| formula | space group | functional | result |
|---|---|---|---|
| NaAu(SO4)2 | P21/c | r2SCAN | number of 5d electrons per gold atom in filled states 8.9; occupied Au 5d band centre relative to the VBM -3.25 eV; number of 3p electrons per sulfur atom in filled states 1.3; occupied S 3p band centre relative to the VBM -6.11 eV; number of 2p electrons per oxygen atom in filled states 4.8; occupied O 2p band centre relative to the VBM -3.07 eV |
| AcCo₂PaO₆ | R3̄ | r2SCAN+U | saturation magnetic polarisation Js 0.45 T |
| ordered RhSn₀.₂₅Si₀.₇₅ | Pm | r2SCAN | ħω_p 3.49 eV; root-mean-square Fermi velocity 3.96 ×10⁵ m/s; product of resistivity and mean free path 17.0 ×10⁻¹⁶ Ω m²; minimum unscreened plasma frequency 1.72 eV; highest plasma frequency ωp in any direction 5.13 eV; product of bulk resistivity and mean free path (ρ0λ) along the optimal axis 8.31 ×10⁻¹⁶ Ω m² |
| Na₂TlYF₈ | Pmmm | HSE06 | calculated band gap 5.0 eV |